According to r2SCAN meta-GGA, monoclinic F8 Ge1 Pb2 (C2/m, #12) has an energy above hull of 8 meV/atom, a cohesive energy of 4.15 eV/atom, a density of 6.19 g/cm³ and a formation energy with spin-orbit coupling of -2.573 eV/atom.
At the r²SCAN+rVV10 level, triclinic C10H17ON (P1, #1) shows an energy above hull of 109 meV/atom, a cohesive energy of 4.48 eV/atom and a density of 1.20 g/cm³.